DFT results

With r2SCAN+rVV10, we obtain for EuBr2 (space group P-3m1) a cell volume (Z = 1) of 106.0 Å³.

Calculations on KLiTe (space group P4/nmm) with r2SCAN+rVV10 yield a conventional cell volume (Z = 2) of 176.6 Å³.

Calculations on Ti2Pt2Pd2InAl (space group P-4m2) with HSE06 yield a cell volume V of 125.5 Å³, a number of atoms in the cell of 8 and a volume per atom of 15.69 Å³.

With r2SCAN, we obtain for Al3BC (space group Pnma) a unit cell volume of 241.2 Å³, a number of formula units Z of 4 and a volume per atom of 12.06 Å³.